r2SCAN with HSE06 band edges run on ZnSeO3 (Pnma), Al dopant on a Zn site, at the allowed chemical potentials that minimize its formation energy (remark: further charges may be stable) finished: defect formation enthalpy with the Fermi energy at midgap = 1.66 eV